At the r2SCANh level, ScAl$_{7}$Te$_{16}$O$_{44}$ (space group P1) shows an energy of formation of -1.74 eV per atom.

Measurements on TlBr (Pm-3m) find a zone-centre TO phonon of 43 cm⁻¹ (table mostly at 300 K). At the r2SCAN-L level, B2 TlBr (remark: without LO-TO splitting) shows a top optical phonon of 36 cm⁻¹.

According to r2SCAN on a learned potential's paths, O vacancy (Va$_\text{O}$) diffusion in Ruddlesden–Popper Sr$_{3}$Ru$_{2}$O$_{7}$ (space group Ccce) (path: the easiest that leads in all three directions) has a migration barrier in all three directions of 3.15 eV.

According to r²SCAN, TiNbSnN (space group P-6m2) has a quadrupole coupling size (Nb) of 12.4 MHz, a highest NQR line (Nb) of 2.07 MHz, a field gradient Vzz (N) of -0.21 ×10²¹ V/m², a field gradient's asymmetry (N) of 0.00, a quadrupole coupling size (N) of 0.103 MHz and a highest NQR line (N) of 0.077 MHz.

According to r²SCAN, Tl2InAlF6 (space group R-3) has a nearest neighbours (Al–F) of 1.82 Å, a nearest neighbours (In–F) of 2.67 Å and a nearest neighbours (Tl–F) of 2.83 Å.

At the r²SCAN level, Al$_{3}$NAs$_{2}$ (space group I-4m2) (at 16 GPa) shows a lowest optical phonon at the zone centre (negative if imaginary) of 73.92 cm⁻¹.

According to r2SCAN+rVV10, non-crystalline Hf$_{26.4}$Y$_{7.5}$Zr$_{5.5}$O$_{32.2}$N$_{28.5}$ (remark: a learned potential made the glass; this method failed its lab check; its conductivities tend to be low) has a Allen-Feldman thermal conductivity (100 K) of 0.417 W/(m K), a Allen-Feldman thermal conductivity (150 K) of 0.563 W/(m K), a Allen-Feldman thermal conductivity (200 K) of 0.673 W/(m K), a Allen-Feldman thermal conductivity (250 K) of 0.753 W/(m K), a Allen-Feldman thermal conductivity (400 K) of 0.880 W/(m K) and a Allen-Feldman thermal conductivity (500 K) of 0.919 W/(m K).

According to r²SCAN, YMgPd$_{4}$Sn$_{2}$ (space group R-3m) has a computed band gap with spin-orbit coupling of 0.00 eV.

At the r²SCAN level, Zr$_{3}$Ti$_{2}$Ga$_{3}$ (space group P6$_{3}$/mcm) shows a highest mode slope of 4.5 cm-1/GPa, a highest mode Gruneisen parameter of 1.99, a least Gruneisen parameter of modes from 50 cm-1 of -0.9 and a bulk modulus of 117 GPa.

According to r²SCAN, Mn$_{2}$AlSi (space group I4/mmm) has a quadrupole coupling size (Al) of 7.22 MHz, a highest NQR line (Al) of 2.17 MHz, a field gradient Vzz (Si) of -0.37 ×10²¹ V/m² and a field gradient's asymmetry (Si) of 0.00.

At the r2SCAN+rVV10 level, Ba$_{5}$P$_{5}$Br$_{3}$ (space group C2/m) shows a nearest neighbours (P–P) of 2.15 Å, a nearest neighbours (Ba–P) of 3.00 Å and a nearest neighbours (Ba–Br) of 3.30 Å.

According to r²SCAN, α-cristobalite SiO2 (space group P41212) has a mean Bader basin volume (Si) of 2.7 Å³ and a mean Bader basin volume (O) of 19.1 Å³.